Simulation summary

band alignment in G0W0 (on r2SCAN's bands) predicts that the (110) surface plane of monoclinic Ba2Cs2O4Sr in C2/m, monoclinic (remark: the crystal distorts in a learned potential) has a surface ionization energy (G0W0) of 3.12 eV and a G0W0 electron affinity of the most stable surface of 0.32 eV.